Computed values

Crystal & Symmetry & Theory & Unit-cell volume (16 atoms) [Å³] \\
\hline
LaMgAgZn & F-43m & r²SCAN & 365.1 \\